Computed values

Compound	Symmetry	Case	Functional	ΔE$_f$ [eV atom⁻¹]	experiment
NaLuO2	P63/mmc	-	GGA-PBEsol	-2.86	-
SrPH	#11	-	r²SCAN	-0.90	-
pseudowollastonite-type SrSiO$_3$	-	-	PET-OMat (a learned potential that was trained on PBE), at its own relaxed structure and not DFT's	-3.02	formation enthalpy -1633.9 kJ/mol (298 K)
Ni$_7$CrTa$_{16}$O$_{48}$	#12	-	r²SCAN+U	-2.81	-
GdIn$_3$	#221	-	AM05	-0.49	-
K$_2$CaYbBi$_2$	#115	-	r²SCAN+rVV10	-0.82	-
HgMg$_3$Te$_4$	#25	-	PET-OMat-S (machine-learned potential)	-0.69	-
MnFe2Co	F-43m	-	r²SCAN	0.01	-
CrVWO6	P-31c	-	r²SCAN+U	-2.30	-
ZnTaNi$_2$	#123	-	AM05	-0.25	-
ZrPd9Bi2	P4/mmm	-	r²SCAN	-0.42	-
TaTiB$_4$	#51	2/2 SL	r²SCAN	-0.94	-